First-principles data

Formula, Symmetry, Functional, K-site Vzz [×10²¹ V/m²], Electric field gradient asymmetry η at the potassium nucleus, Magnitude of e²qQ/h at the K site [MHz], max. NQR freq. (K) [MHz]
Na4KH5, "C2/m, monoclinic", r²SCAN, 1.68, 0.66, 2.45, 1.31